Calculations on BaNbO$_{3}$ (100) on PbZrO$_{3}$ (001) with r²SCAN+rVV10 yield a shortest interatomic distance across the interface of 2.10 Å and a dipole-induced potential shift at the interface of -0.15 eV.
With LDA, we obtain for ordered ZnSe$_{0.125}$Te$_{0.875}$ [#156] a harmonic average of the effective mass of holes over crystal directions of 0.203 m_e.
Calculations on CsAuUS3 [Cmcm] with r²SCAN+rVV10 yield an n-type DOS effective mass of 3.5 m_e, a conduction band effective density of states N$_{c}$ at 300 K of 1.6e+20 per cm³, an energy difference from the first conduction band to the next with the same spin of 0.00 eV, an energy of the opposite-spin conduction band minimum above the CBM of 0.89 eV, an effective hole mass of 5.7 m_e and a m$_{dh}$* of 3.9 m_e.
Calculations on C3IN [P21/m] (on the lattice of C3BrN) with rVV10 yield a lowest q = 0 optical phonon frequency ν$_{opt}$ (minus sign if imaginary) of 52.81 cm⁻¹.